| Formula | Space group | Case | Functional | Result | expt. |
|---|---|---|---|---|---|
| Ag2ScInO4 | P-3m1 | - | DFT (r2SCAN) | molar heat capacity at constant volume at 50 K 41.6 J/(mol K); molar heat capacity at constant volume at 100 K 79.2 J/(mol K); molar heat capacity at constant volume at 200 K 134.4 J/(mol K); molar heat capacity at constant volume at 298 K 162.4 J/(mol K); molar heat capacity at constant volume at 600 K 188.8 J/(mol K); molar heat capacity at constant volume at 1000 K 195.2 J/(mol K) | - |
| SrGaO3 | Pm-3m | - | r2SCAN, quasi-harmonic to first order, at constant pressure, with the electrons' part, if any | heat capacity at constant pressure at 300 K (r2SCAN) 111.0 J/(mol K) | - |
| intermetallic Co₄Rh₅Zn | P4/mmm | uniaxial [100] strain of -1% | PBEsol+DMFT | γel 88.90 mJ/(mol K²) | - |
| intermetallic TaNbPd₂ | P4/mmm | - | PBEsol+DMFT | γel 7.392 mJ/(mol K²) | - |
| Ti₂ZrSe₄Te₂ | P3̄m1 | - | PBEsol+DMFT | γel 5.913 mJ/(mol K²) | - |
| Y2FeRhGa4 | Amm2 | - | DFT (r2SCAN) | distance to the convex hull 91 meV per atom; atomization energy per atom 4.35 eV per atom; density of states at the Fermi level 0.43 per eV per atom; bare linear specific-heat coefficient γb 8.08 mJ/(mol K²); volumetric mass density 7.12 g/cc | - |
| intermetallic Co₂Pt₂Ni₃ | I4/mmm | - | PBEsol+DMFT | γel 191.38 mJ/(mol K²) | - |
| Co2PtNi | I4/mmm | - | PBEsol+DMFT | γel 72.04 mJ/(mol K²) | - |
| intermetallic TiCoPtZn | F4̄3m | - | DFT (r2SCAN) | distance to the convex hull 0.0 meV per atom; atomization energy per atom 4.78 eV per atom; density of states at the Fermi level 0.32 per eV per atom; bare linear specific-heat coefficient γb 3.00 mJ/(mol K²); volumetric mass density 11.1 g/cc; ΔHf (incl. SOC) -0.633 eV per atom | - |
| intermetallic WPt₆In | P4/mmm | - | DFT (r2SCAN) | distance to the convex hull 31 meV per atom; atomization energy per atom 5.90 eV per atom; density of states at the Fermi level 0.49 per eV per atom; bare linear specific-heat coefficient γb 9.20 mJ/(mol K²); volumetric mass density 19.34 g/cc; ΔHf (incl. SOC) -0.316 eV per atom | - |
| ScTeSe | Cmcm | - | r2SCAN+rVV10 | distance to the convex hull 68 meV per atom; atomization energy per atom 4.57 eV per atom; density of states at the Fermi level 0.20 per eV per atom; bare linear specific-heat coefficient γb 1.41 mJ/(mol K²); volumetric mass density 5.26 g/cc; ΔHf (incl. SOC) -1.428 eV per atom | - |
| chromium vanadium sulfide CrVS₄ | P6̄m2 | - | r2SCAN+rVV10 | S_vib(50 K) 6.6 J/(mol K); S_vib(100 K) 27.6 J/(mol K); S_vib(200 K) 83.4 J/(mol K); S_vib(298 K) 130.2 J/(mol K); S_vib(600 K) 226.2 J/(mol K); S_vib(1000 K) 300.6 J/(mol K) | - |
| intermetallic HoCu₄Cd | F4̄3m | - | DFT (r2SCAN) | distance to the convex hull 0.0 meV per atom; density of states at the Fermi level 0.43 per eV per atom; bare linear specific-heat coefficient γb 6.12 mJ/(mol K²); volumetric mass density 9.77 g/cc | - |
| molybdenum cobalt phosphide Mo₂CoP | Amm2 | - | PBEsol+DMFT | γel 2.440 mJ/(mol K²) | - |
| WVSSe₃ | P3m1 | - | PBEsol+DMFT | γel 14.562 mJ/(mol K²) | - |
| divanadium trioxide (V2O3) | Iba2 | - | r2SCAN+U | S_vib(50 K) 2.0 J/(mol K); S_vib(100 K) 11.5 J/(mol K); S_vib(200 K) 43.0 J/(mol K); S_vib(298 K) 75.5 J/(mol K); S_vib(600 K) 149.5 J/(mol K); S_vib(1000 K) 210.0 J/(mol K) | V2O3 (R-3c): standard entropy 98 J/(mol K) (298 K) |